formula, symmetry, theory, N(E_F) [per eV per atom]
monoclinic Sr2CuGa, No. 11, r²SCAN, 0.50
hexagonal YbPdIn, No. 189, r²SCAN, 0.94
CaIrZnAl, C2/m, r²SCAN, 0.50
orthorhombic La2PdCu5, No. 63, r²SCAN, 0.52
tetragonal Ti3NbRh2, No. 123, r²SCAN, 0.71
trigonal CaGe2, No. 164, r²SCAN, 0.13
cubic La3MgC, No. 221, r²SCAN, 1.33
monoclinic Au8Al2Bi, No. 12, r²SCAN, 0.27
monoclinic K(NH3)2S, No. 15, r²SCAN+rVV10, 0.00
monoclinic LaRuGa, No. 12, r²SCAN, 0.62
monoclinic Sc4Nb2N3S3, No. 15, r²SCAN, 0.31
orthorhombic Ti6VSn, No. 38, r²SCAN, 0.89